Simulation summary

With DFT-r2SCAN, we obtain for LiBeGa₄As₅ in I-4 a cell volume of 446.4 Å³ and a number of atoms in the cell of 22.
Calculations on RbNaNb₂O₆ in Amm2 with DFT-r2SCAN yield a cell volume of 264.2 Å³ and a number of formula units Z of 2.
With DFT-PBEsol, we obtain for PuI₃ in P6₃/m a cell volume (8 atoms) of 283.6 Å³ and a volume per atom of 35.45 Å³.
Calculations on Ca₂Al₃O₆ in P6₃mc with DFT-HSE06 yield a cell volume of 812.7 Å³ and a number of formula units Z of 4.
With r2SCAN+D3(BJ), we obtain for Ba₆InGaO₁₀ in I-42m a cell volume of 630.1 Å³, a number of formula units Z of 2 and a volume per atom of 17.50 Å³.
Calculations on CoPtFe₂ in P2/m with MACE-MPA-0 (machine-learned potential) yield a cell volume (Z = 1) of 51.69 Å³.
Calculations on LaBi₃In₄O₁₂ in Pm with DFT-PBEsol yield a cell volume (Z = 1) of 274.8 Å³.
With PET-OMat-S (machine-learned potential), we obtain for LiHgB₂C₂ in P-3m1 a cell volume (Z = 1) of 63.52 Å³.
Calculations on KTlCdHfS₄ in I222 with DFT-PBEsol yield a cell volume of 392.0 Å³ and a number of formula units Z of 2.
With DFT-PBEsol, we obtain for HfNb₅N₆ in P-6m2 a cell volume (Z = 1) of 126.8 Å³.
Calculations on B2 CoGa in Pm-3m with LAK yield a cell volume (Z = 1) of 23.95 Å³.
Calculations on NbPtCu₂Ni₂ in Imm2 with DFT-r2SCAN yield a cell volume of 149.9 Å³ and a number of formula units Z of 2.
Calculations on BaSrNb₄O₁₂ in P2/m with DFT-HSE06 yield a cell volume (18 atoms) of 244.0 Å³.
Calculations on Si₃N in Cmmm with vdW-DF2 (remark: doubtful: it relaxed to a cell whose proportions differ from the given one's by over 8%) yield a cell volume (Z = 4) of 518.0 Å³.
With DFT-r2SCAN, we obtain for Mg₂ZrAu in C2/m a cell volume of 667.2 Å³, a number of atoms in the cell of 32 and a volume per atom of 20.85 Å³.
Calculations on CsNaUS₃ in Cmcm with r2SCAN+rVV10 yield a cell volume (Z = 4) of 683.3 Å³ and a volume per atom of 28.47 Å³.